We ran CHGNet 0.3.0 (machine-learned potential) on Ba2ZrTiO6 [Amm2] and found that its cell volume (20 atoms) is 291.8 Å³.
When D024 TiPd3 is calculated with MS2, the unit cell volume (16 atoms) is 233.1 Å³.
When AgNaCl2 [R-3m] is calculated with PET-OMat-S (machine-learned potential), the cell volume (hexagonal axes) is 271.3 Å³, the number of atoms in the cell is 12 and the volume per atom is 22.60 Å³.
When Al4Te2SeS [R3m] is calculated with HSE06+D3(BJ), the conventional cell volume (hexagonal axes, 24 atoms) is 615.2 Å³ and the volume per atom is 25.63 Å³.
When LuB [P2_1/m] is calculated with HSE06, the volume of the unit cell is 67.55 Å³ and the number of atoms in the cell is 4.
When Si4NbC3N2 [R-3m] is calculated with SevenNet-0 (machine-learned potential), the volume of the conventional unit cell (hexagonal axes) is 272.4 Å³ and the number of formula units Z is 3.
When KMn3 [P6_3/mmc] is calculated with r2SCAN, the unit cell volume (Z = 2) is 229.6 Å³ and the volume per atom is 28.70 Å³.
We ran LDA on FeBe4Al [F-43m] and found that its volume of the unit cell is 203.5 Å³ and its number of formula units Z is 4.
When W2MoPd [P4/nmm] is calculated with PBEsol, the unit cell volume (Z = 2) is 122.2 Å³.
When Bi3(TeO6)(BO3) [P63] is calculated with r2SCAN+D4, the unit-cell volume (28 atoms) is 388.1 Å³.
When ScBiO2S [I4mm] is calculated with MACE-MPA-0 (machine-learned potential), the cell volume (Z = 2) is 159.0 Å³.
We ran HSE06 on ZnSnN2 [Pmc21] and found that its cell volume is 107.4 Å³ and its number of formula units Z is 2.